Simulation summary

[r2SCAN] Na3AgPu2S6 in C2/m: unit-cell volume (24 atoms) = 539.0 Å³
[PBEsol] CaFeIrGe2 in I-4m2: unit-cell volume = 169.3 Å³, number of formula units Z = 2, volume per atom = 16.93 Å³
[SCAN+rVV10] MgHg2ZnS4 in R3m: cell volume V (hexagonal axes) = 552.0 Å³, number of formula units Z = 3
[r2SCAN] MgCu2SiSe4 in I-42m: conventional cell volume (16 atoms) = 350.7 Å³, volume per atom = 21.92 Å³
[PET-OMAD-S (machine-learned potential)] Ru3NbZr2Si3 in Amm2: unit cell volume = 273.6 Å³, number of atoms in the cell = 18
[PBEsol] TiSi3O8 in Cmmm: volume of the unit cell (Z = 2) = 203.2 Å³
[r2SCAN0] BaLi2S2 in I4/mmm: unit cell volume (10 atoms) = 201.1 Å³
[LDA] CH4 in I-43m: cell volume (Z = 2) = 76.80 Å³, volume per atom = 7.680 Å³